DFT results

[r²SCAN with spin-orbit coupling in second variation] trigonal Cr3MgTe6 (P-31m): r2SCAN m_orb at the site with the largest local moment = 0.016 Bohr magnetons